Calculated properties

| formula | symmetry | method | E above hull [meV atom⁻¹] | crystal binding energy relative to isolated atoms [eV per atom] | N(E_F) [per eV per atom] | band-structure Sommerfeld coefficient γ_band [mJ/(mol K²)] | ρ [g/cm3] | ΔH_f (incl. SOC) [eV per atom] |
|---|---|---|---|---|---|---|---|---|
| Ta5Nb2Co6 | R-3m | DFT-r2SCAN | 47 | 6.37 | 0.99 | 30.3 | 13.02 | -0.140 |